Simulation summary

Crystal & Space group & Theory & Result \\
\hline
Ca3Tl5 & No. 63 & r2SCAN meta-GGA & mean Bader basin volume (Ca) 15.7 Å³; mean Bader basin volume (Tl) 36.3 Å³ \\
RbNa7Co2O6 & No. 12 & r²SCAN+U & mean Bader basin volume (Rb) 27.1 Å³; mean Bader basin volume (Na) 9.3 Å³; mean Bader basin volume (Co) 17.7 Å³; mean Bader basin volume (O) 20.2 Å³ \\